DFT results

## LiSr2PaS5 in Cmc21
r2SCAN+rVV10 results
energy above hull: 21 meV/atom
cohesive energy: 5.13 eV/atom
density: 4.40 g/cm³
formation energy with spin-orbit coupling: -2.053 eV/atom

## MgMn2(PO4)2 in P-1
r2SCAN+U results
energy above hull: 33 meV/atom
density: 3.43 g/cm³

## GaMgYS$_{4}$ in Imma, no. 74
r2SCAN meta-GGA results
energy above hull: 70 meV/atom
cohesive energy: 4.50 eV/atom
density: 3.41 g/cm³

## Sn$_{2}$PuInCl$_{8}$ in P$\bar{1}$, no. 2
r2SCAN+rVV10 results
energy above hull: 79 meV/atom
cohesive energy: 3.53 eV/atom
density: 4.03 g/cm³
formation energy with spin-orbit coupling: -1.534 eV/atom